Computed values

We ran PBEsol + spin-orbit coupling on LiNi2Sn (Fm-3m) and found that its room-temperature resistivity is 9 micro-ohm cm.
We ran r2SCAN+DMFT at 600 K with a fixed double counting on V4MnFe2 (Cmmm) (double counting: fixed, bands: r2scan, kelvin: 600) and found that its spectral weight on magnetic ions normalised to the total at the poorer edge of the DMFT energy gap, assigned 0 if there is no gap or a broad band sets it is 0.00 %.
When Nb6PdGa (Pm-3) is calculated with r2SCAN, the heat of formation is -0.2 eV per atom.
We ran r2SCAN on Y2MgRh5Si2 (P4/mbm) and found that its N_4d(EF) of Y in states/(eV·Y atom) is 0.24, its N_4d(EF) of Rh in states/(eV·Rh atom) is 0.20 and its N_3p(EF) of Si in states/(eV·Si atom) is 0.14.
We ran r2SCAN+rVV10 on La2PtCuC (P4/mmm) (constrained to the La2CoCuC lattice) and found that its average DOS within approximately ±0.2 eV of the Fermi level is 0.675 states/eV per atom.
We ran r2SCAN on Pd8PtAl2 (C2/m) and found that its EFG Vzz (Al) is 0.31 ×10²¹ V/m², its η of the EFG at Al is 0.41, its Al quadrupolar coupling constant CQ (absolute value) is 1.09 MHz and its highest pure quadrupole resonance frequency of aluminum is 0.318 MHz.
We ran r2SCAN+rVV10 on a V2MoCr(110) slab (P4/mmm) (thickness t = 4.2 Å) and found that its average DOS within approximately ±0.2 eV of the Fermi level is 1.271 states/eV per atom.
When CsCl-type MgRh (Pm-3m) is calculated with PBEsol, the theoretical density is 7.21 g cm⁻³, the formation energy with respect to competing phases is -37 meV per atom and the density of states at the Fermi energy is 0.57 per eV per atom.